Computed values

We ran DFT-r2SCAN on La2IrGa (P21/m) and found that its Fermi-level DOS including spin-orbit effects is 0.80 per eV per atom.
When ScIr2Al (Fm-3m) is calculated with DFT-r2SCAN, the Fermi-level DOS including spin-orbit effects is 0.06 per eV per atom and the cohesive energy including spin-orbit coupling is 6.16 eV atom⁻¹.
We ran r²SCAN+U on Ra4LaMn3O12 (R-3m) and found that its Fermi-level DOS including spin-orbit effects is 0.59 per eV per atom.
We ran DFT-r2SCAN on Ba2IrPtIn4 (Amm2) and found that its Fermi-level DOS including spin-orbit effects is 0.41 per eV per atom.